DFT results

Ru₂Pt in R3̄m | r2SCAN meta-GGA | cell volume V (hexagonal axes, 18 atoms): 253.8 Å³
W2RhIr in Pmm2 | r2SCAN meta-GGA | volume of the conventional unit cell: 58.96 Å³ | number of atoms in the cell: 4
Zn8GaTi7F48 in R-3 | r2SCAN0 | cell volume (hexagonal axes, 192 atoms): 2477 Å³ | volume per atom: 12.90 Å³
SnO₂ (tin dioxide) in P4₂/nmc | CHGNet 0.3.0+D3(BJ) (machine-learned potential) | unit cell volume (6 atoms): 69.58 Å³ | volume per atom: 11.60 Å³
CdZnI₄ in I4̄ | r2SCANh | conventional cell volume: 503.3 Å³ | number of atoms in the cell: 12
Mg₂ScCd in I4/mmm | DFT (PBEsol) | cell volume V (16 atoms): 341.6 Å³
Ca4GeSe5 in I4 | PET-OMAD-S (machine-learned potential) | unit cell volume: 495.9 Å³ | number of formula units Z: 2 | volume per atom: 24.80 Å³
Ba2SnBi2 in Immm | r2SCAN+rVV10 | cell volume V: 376.3 Å³ | number of atoms in the cell: 10